1. InGeSe [No. 166], at T = 600 K: r²SCAN+rVV10 cutoff frequency for 50% of the phonon heat transport in 100 nm grains 54 cm-1, cutoff frequency for 90% of the phonon heat transport in 100 nm grains 109 cm-1
2. TeSe₅ [No. 5], at T = 300 K: r²SCAN+rVV10 cutoff frequency for 50% of the phonon heat transport in 100 nm grains 37 cm-1, cutoff frequency for 90% of the phonon heat transport in 100 nm grains 93 cm-1
3. Ag₂ScGaS₄ [No. 82], at T = 300 K: DFT-r2SCAN cutoff frequency for 50% of the phonon heat transport in 100 nm grains 35 cm-1, cutoff frequency for 90% of the phonon heat transport in 100 nm grains 167 cm-1
4. orthorhombic RuTe₂, at T = 600 K: DFT-r2SCAN cutoff frequency for 50% of the phonon heat transport in 100 nm grains 94 cm-1, cutoff frequency for 90% of the phonon heat transport in 100 nm grains 158 cm-1
5. Mg₆SiO₈ [No. 225], at T = 300 K: DFT-r2SCAN cutoff frequency for 50% of the phonon heat transport in 100 nm grains 167 cm-1, cutoff frequency for 90% of the phonon heat transport in 100 nm grains 391 cm-1
6. AgZnInTe₃ [No. 8], at T = 300 K: r²SCAN+rVV10 cutoff frequency for 50% of the phonon heat transport in 100 nm grains 37 cm-1, cutoff frequency for 90% of the phonon heat transport in 100 nm grains 79 cm-1
7. CuMnGaSe₃ [No. 8], at T = 300 K: DFT-r2SCAN cutoff frequency for 50% of the phonon heat transport in 100 nm grains 46 cm-1, cutoff frequency for 90% of the phonon heat transport in 100 nm grains 105 cm-1
8. CaMnGe [P4/nmm], at 600 K: DFT-r2SCAN cutoff frequency for 50% of the phonon heat transport in 100 nm grains 86 cm-1, cutoff frequency for 90% of the phonon heat transport in 100 nm grains 177 cm-1
9. RbFeSe2 [C2/c], at 300 K: r²SCAN+rVV10 cutoff frequency for 50% of the phonon heat transport in 100 nm grains 51 cm-1, cutoff frequency for 90% of the phonon heat transport in 100 nm grains 249 cm-1
10. Ba₂ErRuO₆ [No. 225], at T = 600 K: DFT-r2SCAN cutoff frequency for 50% of the phonon heat transport in 100 nm grains 112 cm-1, cutoff frequency for 90% of the phonon heat transport in 100 nm grains 228 cm-1
11. BaHfN₂ [No. 129], at T = 600 K: DFT-r2SCAN cutoff frequency for 50% of the phonon heat transport in 100 nm grains 95 cm-1, cutoff frequency for 90% of the phonon heat transport in 100 nm grains 489 cm-1
12. Ba₃MnSb₂O₉ [No. 15], at T = 300 K: r²SCAN+U cutoff frequency for 50% of the phonon heat transport in 100 nm grains 67 cm-1, cutoff frequency for 90% of the phonon heat transport in 100 nm grains 355 cm-1
13. α-Ta5Si3 [I4/mcm], at 300 K: DFT-r2SCAN cutoff frequency for 50% of the phonon heat transport in 100 nm grains 82 cm-1, cutoff frequency for 90% of the phonon heat transport in 100 nm grains 184 cm-1
14. SrMgGe [No. 62], at T = 600 K: DFT-r2SCAN cutoff frequency for 50% of the phonon heat transport in 100 nm grains 62 cm-1, cutoff frequency for 90% of the phonon heat transport in 100 nm grains 112 cm-1
15. CsCuS [Cmcm], at 300 K: r²SCAN+rVV10 cutoff frequency for 50% of the phonon heat transport in 100 nm grains 35 cm-1, cutoff frequency for 90% of the phonon heat transport in 100 nm grains 281 cm-1
16. SrCa2As2 [P-3m1], at 600 K: r²SCAN+rVV10 cutoff frequency for 50% of the phonon heat transport in 100 nm grains 65 cm-1, cutoff frequency for 90% of the phonon heat transport in 100 nm grains 123 cm-1